First-principles data

- Mg$_3$Y$_2$Co$_2$ (space group P2/m): r2SCAN+rVV10 unit cell volume (7 atoms) 149.3 Å³, volume per atom 21.32 Å³
- Ge4S7Se (space group R3m): PET-OMAD-S (machine-learned potential) cell volume V (hexagonal axes) 689.1 Å³, number of atoms in the cell 36
- Na$_2$MgSn (space group P6$_3$/mmc): PET-OMAD-S (machine-learned potential) unit cell volume (Z = 2) 218.0 Å³
- ScSF (space group P6$_3$/mmc): DFT-LDA unit cell volume (6 atoms) 82.09 Å³, volume per atom 13.68 Å³
- sulvanite-type copper niobium sulfide: DFT (PBE) unit-cell volume 169.9 Å³, number of atoms in the cell 8, volume per atom 21.24 Å³
- MgNiO$_2$ (space group R$\bar{3}$m): DFT (PBE) cell volume (hexagonal axes, Z = 3) 113.3 Å³
- Re$_2$SeTe$_3$ (space group P2$_1$/m): optB88-vdW unit cell volume 309.2 Å³, number of formula units Z 2
- NaBaSF (space group P4/nmm): TM volume of the unit cell (Z = 2) 177.1 Å³